Computed values

When Tb₂HfN₂S₂ (P2₁/c) is calculated with r2SCAN meta-GGA, the cell volume (Z = 4) is 517.2 Å³ and the volume per atom is 18.47 Å³.